Calculated properties

With r2SCAN, we obtain for CaPt5Sb2 (Immm) a cell volume (16 atoms) of 313.4 Å³ and a volume per atom of 19.59 Å³.
Calculations on Ca3SnTe4 (P4/mmm) with r2SCAN yield a cell volume of 260.6 Å³, a number of formula units Z of 1 and a volume per atom of 32.57 Å³.
With r2SCAN+SOC, we obtain for TaTiV2N4 (Pmm2) a cell volume of 75.37 Å³ and a number of atoms in the cell of 8.
Calculations on Gd2TaO5 (Cm) with r2SCAN yield a cell volume (Z = 4) of 448.0 Å³.